Computed values

inverse spinel Mg2TiO4 (space group Imma)
functional: r2SCAN meta-GGA
formation energy: -3.14 eV per atom
experiment: Mg2TiO4 (Fd-3m): formation enthalpy = -2164 kJ/mol (298 K)